r²SCAN predicts that Nd3Pd6Sb5 (Pmmn, #59) has a states at Fermi level with spin-orbit coupling of 0.42 per eV per atom.
r²SCAN gives Na4Np3TiS8 (R-3m, #166) a states at Fermi level with spin-orbit coupling of 0.18 per eV per atom.
r²SCAN predicts that Mg6AlBi (Amm2, #38) has a states at Fermi level with spin-orbit coupling of 0.36 per eV per atom.
r²SCAN predicts that La2AuSi (P21/m, #11) has a states at Fermi level with spin-orbit coupling of 1.07 per eV per atom.
r²SCAN gives Sc2Pt5Zn (Pbam, #55) a states at Fermi level with spin-orbit coupling of 0.08 per eV per atom and a cohesive energy with spin-orbit coupling of 5.50 eV/atom.
r²SCAN gives Sr6Au2N (P21/c) a states at Fermi level with spin-orbit coupling of 0.56 per eV per atom.
r²SCAN+rVV10 predicts that HgSn3SbP (P21/m, #11) has a states at Fermi level with spin-orbit coupling of 0.32 per eV per atom.
r²SCAN+rVV10 predicts that Ca5LaTe6 (C2/m, #12) has a states at Fermi level with spin-orbit coupling of 0.24 per eV per atom.
r²SCAN+rVV10 predicts that Ba7AgSb2O2 (I4/mmm, #139) has a states at Fermi level with spin-orbit coupling of 0.16 per eV per atom.
r²SCAN gives Rh2TaGe (I4/mmm, #139) a states at Fermi level with spin-orbit coupling of 0.53 per eV per atom.
r²SCAN+rVV10 gives BaCuSnSb (Cmcm, #63) a states at Fermi level with spin-orbit coupling of 0.37 per eV per atom.
r²SCAN gives Mg14MnBi (P-6m2, #187) a states at Fermi level with spin-orbit coupling of 0.42 per eV per atom.
r²SCAN+rVV10 predicts that Bi3Te2S2 (C2/m, #12) has a states at Fermi level with spin-orbit coupling of 0.56 per eV per atom.
r²SCAN gives Pt12AgZn3 (P4/mmm) a states at Fermi level with spin-orbit coupling of 0.85 per eV per atom.
r²SCAN predicts that Ca2IrCuAl (Imm2, #44) has a states at Fermi level with spin-orbit coupling of 0.42 per eV per atom and a cohesive energy with spin-orbit coupling of 4.08 eV/atom.
r²SCAN predicts that Zr6TiBi2 (P-62m) has a states at Fermi level with spin-orbit coupling of 0.54 per eV per atom.
r²SCAN predicts that Fe4Pd15Bi (P4/mmm, #123) has a states at Fermi level with spin-orbit coupling of 0.44 per eV per atom.
r²SCAN gives MnAu4 (C2/m, #12) a states at Fermi level with spin-orbit coupling of 0.33 per eV per atom.
r²SCAN+rVV10 predicts that Au3Ge2Bi2 (C2/m, #12) has a states at Fermi level with spin-orbit coupling of 0.31 per eV per atom.
r²SCAN predicts that CaTaGe3 (P63/mmc, #194) has a states at Fermi level with spin-orbit coupling of 0.23 per eV per atom.
r²SCAN gives IrAl2 (Pnma) a states at Fermi level with spin-orbit coupling of 0.22 per eV per atom and a cohesive energy with spin-orbit coupling of 5.35 eV/atom.
r²SCAN predicts that Y3Mg3Pd2Au (P-62m, #189) has a states at Fermi level with spin-orbit coupling of 0.81 per eV per atom.
r²SCAN gives Ti8Mo2Os (C2/m, #12) a states at Fermi level with spin-orbit coupling of 0.99 per eV per atom.
r²SCAN predicts that Sc4Pt2Sn (P63/mmc, #194) has a states at Fermi level with spin-orbit coupling of 0.35 per eV per atom.
r²SCAN gives Hf3Fe2Ir (P4/mmm, #123) a states at Fermi level with spin-orbit coupling of 0.40 per eV per atom and a cohesive energy with spin-orbit coupling of 6.07 eV/atom.
r²SCAN gives NaYbS2 (R-3m, #166) a states at Fermi level with spin-orbit coupling of 0.53 per eV per atom.
r²SCAN predicts that Zr5NiSb3 (P63/mcm) has a states at Fermi level with spin-orbit coupling of 0.68 per eV per atom.
r²SCAN+rVV10 gives Y7OsBr12 (R-3, #148) a states at Fermi level with spin-orbit coupling of 0.22 per eV per atom.
r²SCAN predicts that K3Tl3RuO8 (C2/m) has a states at Fermi level with spin-orbit coupling of 0.11 per eV per atom.
r²SCAN gives HfNiP (Pnma) a states at Fermi level with spin-orbit coupling of 0.44 per eV per atom and a cohesive energy with spin-orbit coupling of 5.77 eV/atom.
r²SCAN+U gives Sr5BiNi2O10 (I4/mmm, #139) a states at Fermi level with spin-orbit coupling of 0.15 per eV per atom.
r²SCAN gives KLi2Au2As2 (R-3m, #166) a states at Fermi level with spin-orbit coupling of 0.14 per eV per atom.